Q: What does DFT (r2SCAN) give for tetragonal Ba2YHO3 (P4/nmm)?
A: The n(Ba 5p) per atom summed over filled states is 5.9, the barycentre of the filled part of the Ba 5p band referenced to the valence band edge E_v is -11.07 eV, the n(Y 4d) per atom summed over filled states is 1.4, the barycentre of the filled part of the Y 4d band referenced to the valence band edge E_v is -1.71 eV, the n(O 2p) per atom summed over filled states is 5.2 and the barycentre of the filled part of the O 2p band referenced to the valence band edge E_v is -1.16 eV.

Task: estimate the r2SCAN+rVV10 and r2SCAN result for ZrTe5 (Cm) (remark: signs depend on the cell's orientation).
Answer: piezoelectric constant e31 0.44 C/m², piezoelectric constant e32 0.08 C/m², piezoelectric constant e33 0.18 C/m² and piezoelectric constant e35 -0.05 C/m²

Task: estimate the r2SCAN+rVV10 with HSE06 band edges result for a Cmcm YSi (111)/I4/mcm BaTe2 (100) Schottky contact (remark: this method failed a lab check: a barrier's change between two metals on one substrate).
Answer: Schottky barrier Φ_n 0.61 eV and Schottky barrier Φ_p 0.47 eV

Q: What does r2SCAN+SOC give for CaSb2Te4 (R-3m) (remark: The undoped crystal's own electrons and holes change the coefficient by 10 μV/K or more up to 10¹⁸ per cm³ at 600 K and up to 10¹⁹ at 900 K, and the second set's often at heavier doping and lower temperature too. Those values, of which some even have their sign reversed, hang on the gap, and on giving electrons and holes the same relaxation time. r2SCAN usually makes a gap too narrow. HSE06 gives these bands a gap of 0.53 eV)?
A: The undoped electrical conductivity over relaxation time at 300 K is 0.00082 ×10¹⁸ per Ω m s, the undoped electrical conductivity over relaxation time at 600 K is 0.073 ×10¹⁸ per Ω m s and the undoped electrical conductivity over relaxation time at 900 K is 0.41 ×10¹⁸ per Ω m s.

Task: estimate the r2SCAN with HSE06 band edges result for a phosphorus vacancy in monoclinic BeSiAsP (Cc) (at the chemical potential limit most favorable to the defect).
Answer: formation energy (charge +1, Fermi level at VBM) 1.87 eV, formation energy (charge 0, Fermi level at VBM) 2.71 eV and formation energy (charge -1, Fermi level at VBM) 4.15 eV

Q: What does r2SCAN+rVV10 give for Pna21 MgGeN2(010) on Pnna BiNbO4(010)?
A: The W_sep is 1.28 J m-2, the shortest film–substrate distance is 1.92 Å and the interface dipole potential step ΔV is 1.73 eV.

Q: What does DFT (r2SCAN) give for orthorhombic Hf2Zn3In3 (Pmmm)?
A: The ρλ figure of merit along the worst transport axis is 20.3 ×10⁻¹⁶ Ω m².

Q: What does DFT (r2SCAN) give for A15 Cr3Ge?
A: The d ln μ/d ln V of the magnetic moment μ is 3.66 and the bulk modulus −V(∂P/∂V) is 69.6 GPa.

Task: estimate the r2SCAN+rVV10 result for C:H glass (83 at.% C and 17 at.% H, 1.867 g/cc) (remark: a learned potential made the glass; this method failed its lab check; its conductivities tend to be low).
Answer: Allen–Feldman thermal conductivity κ_AF at T = 100 K 0.373 W/(m·K), Allen–Feldman thermal conductivity κ_AF at T = 150 K 0.633 W/(m·K), Allen–Feldman thermal conductivity κ_AF at T = 200 K 0.882 W/(m·K), Allen–Feldman thermal conductivity κ_AF at T = 250 K 1.10 W/(m·K), Allen–Feldman thermal conductivity κ_AF at T = 400 K 1.59 W/(m·K) and Allen–Feldman thermal conductivity κ_AF at T = 500 K 1.78 W/(m·K)

Q: What does DFT (r2SCAN) give for tetragonal ordered Rb0.5Na0.5LiSe (P4mm)?
A: The mass per unit volume is 3.138 g/cm³, the mean distance to the closest neighbouring atom is 2.785 Å, the length of lattice vector a is 4.334 Å, the c is 7.896 Å and the average of the 4 shortest interatomic distances from the Se site is 2.609 Å.

Q: What does MACE-MPA-0 (machine-learned potential) give for AuPdCuSn (I-4m2) (remark: without LO-TO splitting)?
A: The highest Γ-point phonon frequency is 154 1/cm.

Q: What does r2SCAN+rVV10 give for Pb5H2Cl12 (P-1)?
A: The ΔE_f is -1.22 eV per atom.